{"formula": "monoclinic ordered Hf₀.₅Ti₀.₅Se₂", "sg": "P2/m, no. 10", "case": "under biaxial strain of +2% in the (100) plane", "xc": "r2SCAN+D3(BJ)", "longest distance from Ti to its first shell of neighbours [Å]": 2.589, "strain normal to the (100) plane [%]": -1.061}